| Crystal | Symmetry | System | Theory | Electronic heat capacity coefficient γ [mJ/(mol K²)] |
|---|---|---|---|---|
| YTi<sub>2</sub>Ga<sub>2</sub> (100) | I4/mmm | 6.0 Å thick film | PBEsol+DMFT | 31.965 |
| Co<sub>3</sub>AsTe<sub>4</sub> | I-42m | - | PBEsol+DMFT | 101.12 |
| CoNi (11-20) | P-6m2 | 6.1 Å thick film | PBEsol+DMFT | 58.06 |
| Mo<sub>6</sub>Sn<sub>2</sub>O | Fm-3m | - | PBEsol+DMFT | 24.993 |